Computed values

Compound, Symmetry, Method, Product of resistivity and electron mean free path along the least favourable axis [×10⁻¹⁶ Ω m²]
AuCu2Pd, "Pmmn, orthorhombic", r2SCAN meta-GGA, 12.0